DFT results

PrMg5Hg2 [Immm] by r2SCAN meta-GGA => volume of the conventional unit cell (Z = 2) 382.7 Å³
Cs2WO4 [Cmcm, No. 63] by r2SCAN+rVV10 => volume of the conventional unit cell 681.5 Å³, number of atoms in the cell 28, volume per atom 24.34 Å³
ZnSn3(P2O7)2 [P21/c, No. 14] by r2SCAN meta-GGA => volume of the conventional unit cell (44 atoms) 605.9 Å³
La2TiNbGe2 [P-4m2, No. 115] by DFT-LDA => volume of the conventional unit cell (6 atoms) 130.7 Å³